Simulation summary

We ran r2SCAN+rVV10 on Na₃AsSe₄ in I-43m and found that its field gradient Vzz (Na) is -0.72 ×10²¹ V/m², its field gradient's asymmetry (Na) is 0.00, its quadrupole coupling size (Na) is 1.82 MHz, its highest NQR line (Na) is 0.909 MHz, its field gradient Vzz (As) is 0.00 ×10²¹ V/m² and its field gradient Vzz (Se) is 52.0 ×10²¹ V/m².
When Ca₂Ni₃Si₂ in C2/m is calculated with r2SCAN, the field gradient Vzz (Ca) is -3.49 ×10²¹ V/m², the field gradient's asymmetry (Ca) is 0.94, the quadrupole coupling size (Ca) is 3.45 MHz, the highest NQR line (Ca) is 0.669 MHz, the field gradient Vzz (Si) is -2.52 ×10²¹ V/m² and the field gradient's asymmetry (Si) is 0.55.
When Ca₂Rh₃O₈ in C2/m is calculated with r2SCAN, the field gradient Vzz (Ca) is -2.17 ×10²¹ V/m², the field gradient's asymmetry (Ca) is 0.06, the quadrupole coupling size (Ca) is 2.14 MHz and the highest NQR line (Ca) is 0.458 MHz.
We ran r2SCAN+rVV10 on Cs₂AgHgCl₅ in Cmc2₁ and found that its field gradient Vzz (Ag) is 8.81 ×10²¹ V/m² and its field gradient's asymmetry (Ag) is 0.80.
When WCrMn₂Fe₂Al₂ in P-4m2 is calculated with r2SCAN, the field gradient Vzz (W) is -0.31 ×10²¹ V/m², the field gradient's asymmetry (W) is 0.00, the field gradient Vzz (Cr) is 2.03 ×10²¹ V/m², the field gradient's asymmetry (Cr) is 0.00, the quadrupole coupling size (Cr) is 7.37 MHz and the highest NQR line (Cr) is 3.68 MHz.
We ran r2SCAN on Ca₂NiPtSn₄ in Amm2 and found that its field gradient Vzz (Ni) is 2.00 ×10²¹ V/m², its field gradient's asymmetry (Ni) is 0.35, its quadrupole coupling size (Ni) is 7.85 MHz and its highest NQR line (Ni) is 4.01 MHz.
When Na7Ta(SO4)6 in R-3 is calculated with r2SCAN, the field gradient Vzz (Ta) is -3.57 ×10²¹ V/m², the field gradient's asymmetry (Ta) is 0.00, the quadrupole coupling size (Ta) is 273 MHz, the highest NQR line (Ta) is 58.6 MHz, the field gradient Vzz (S) is 6.06 ×10²¹ V/m² and the field gradient's asymmetry (S) is 0.13.
We ran r2SCAN+rVV10 on Tl2AsOF5 in I4mm and found that its field gradient Vzz (Tl) is -12.0 ×10²¹ V/m², its field gradient's asymmetry (Tl) is 0.03, its field gradient Vzz (As) is -13.7 ×10²¹ V/m², its field gradient's asymmetry (As) is 0.00, its quadrupole coupling size (As) is 103 MHz and its highest NQR line (As) is 51.3 MHz.